First-principles data

| Crystal | Space group | System | Method | Remark | Formation energy with Fermi level in mid gap [eV] |
|---|---|---|---|---|---|
| triclinic C16H13ClO2S | P-1 | N_O, Wyckoff 2i, x = 0.16, y = 0.33, z = 0.49, at equilibrium with the decomposition phases | r2SCAN+rVV10 with HSE06 band edges | further charges may be stable | 1.54 |
| monoclinic Cu2HgSiTe3Se | Cm | N_Te, 4b site (0.13, 0.23, 0.76), under growth conditions most favorable to the defect | r2SCAN+rVV10 with HSE06 band edges | - | 3.29 |
| orthorhombic zirconium trisulfide | Cmcm | Br_S, 4c site (0, 0.72, 0.25), most favorable growth conditions for this defect | r2SCAN+rVV10 with HSE06 band edges | - | 0.98 |
| orthorhombic cobalt phosphoselenide | Pbca | Sb_Se, in the growth regime where the defect forms most readily | r2SCAN with HSE06 band edges | further charges may be stable | 0.94 |
| orthorhombic Sr2MgSb2 | Cmc21 | V_Sb, 4a site, fractional coordinates 0, 0.44, 0.79, growth limit where the defect forms most readily | r2SCAN+rVV10 with HSE06 band edges | - | 1.28 |
| CdAl4As4Se | R3m | Mg on Al's site, site 3a at 0 0 0.59, in the growth that favours it most | r2SCAN with HSE06 band edges | further charges may be stable | 0.43 |
| orthorhombic calcium thiogallate | Fddd | Ni_Ga, 32h position, fractional coordinates 0.12, 0.26, 0.75, optimal growth conditions for forming this defect | r2SCAN with HSE06 band edges | - | 0.65 |
| monoclinic HgCdO2 | C2/m | O_i, equilibrated with the crystal's decomposition phases | r2SCAN with HSE06 band edges | The perfect crystal gains by a distortion that a defect or a carrier set off in the larger supercell, so it is probably unstable at 0 K, and these numbers are for the undistorted form | 2.34 |
| tetragonal Bi3O2S3 | I4/mmm | V_O, in the growth regime where the defect forms most readily | r2SCAN+rVV10 with HSE06 band edges | - | 0.73 |
| monoclinic tin(II) monofluorophosphate | P21/c | In_Sn, in the growth regime where the defect forms most readily | r2SCAN+rVV10 with HSE06 band edges | - | 0.96 |
| tetragonal AgIn3P2Te2 | P-4m2 | C_P, in the growth regime where the defect forms most readily | r2SCAN+rVV10 with HSE06 band edges | - | 2.78 |
| orthorhombic TlAgTe | Pnma | I_Te, in the growth regime where the defect forms most readily | r2SCAN+rVV10 with HSE06 band edges | - | 0.72 |
| As2SeS2 | P21/c | Se on As's site, site 4e at 0.05 0.13 0.28, in the growth that favours it most | r2SCAN+rVV10 with HSE06 band edges | - | 0.94 |
| CaMg2As2 | P-3m1 | interstitial Mg, in the growth that favours it most | r2SCAN with HSE06 band edges | further charges may be stable | 1.39 |
| AgCuAl2O4 | P-6m2 | Er on Ag's site, in the growth that favours it most | r2SCAN with HSE06 band edges | further charges may be stable | 6.35 |
| tetragonal Be2SnSiAs4 | I-4 | Si_Sn, in the growth regime where the defect forms most readily | r2SCAN with HSE06 band edges | - | 0.03 |
| Cd8Te7Se | F-43m | Sm on Cd's site, site 16e at 0.62 0.62 0.62, in the growth that favours it most | r2SCAN+rVV10 with HSE06 band edges | - | 1.27 |
| monoclinic TiSnO4 | Cm | O_i, in the growth regime where the defect forms most readily | r2SCAN with HSE06 band edges | further charges may be stable | 3.34 |
| trigonal barium metatantalate | P-31m | V_Ba, in the growth regime where the defect forms most readily | r2SCAN with HSE06 band edges | - | 1.06 |
| Cs2LiAl3F12 | R-3m | Li vacancy, in the growth that favours it most | r2SCAN with HSE06 band edges | further charges may be stable | -0.52 |
| Y2S3 | Pnma | Y vacancy, site 4c at 0.19 0.25 0.5, in the growth that favours it most | r2SCAN with HSE06 band edges | further charges may be stable | 2.07 |
| K3Cd2SbO6 | C2/m | Cd vacancy, in the growth that favours it most | r2SCAN with HSE06 band edges | - | 2.82 |
| rhombohedral tin disulfide | R-3m | O_S, 6c site (0, 0, 0.14), most favorable growth conditions for this defect | r2SCAN+rVV10 with HSE06 band edges | - | 0.70 |
| monoclinic KBOF2 | P21/c | O_F, 4e site at (0.42, 0.17, 0.68), most favorable growth conditions for the defect | r2SCAN with HSE06 band edges | further charges may be stable | 0.74 |